{"compound": "monoclinic GaInO8P2", "space_group": "C2/m", "method": "DFT (r2SCAN)", "volume per atom [A^3/atom]": 11.2}
{"compound": "orthorhombic AsCdP", "space_group": "Pna21", "method": "HSE06+D3", "volume per atom [A^3/atom]": 24.4}
{"compound": "monoclinic Al2HfN2", "space_group": "C2/m", "method": "BEEF-vdW", "volume per atom [A^3/atom]": 11.5}
{"compound": "hexagonal CdNa2P2Zn", "space_group": "P-6m2", "method": "DFT (LDA)", "volume per atom [A^3/atom]": 20.1}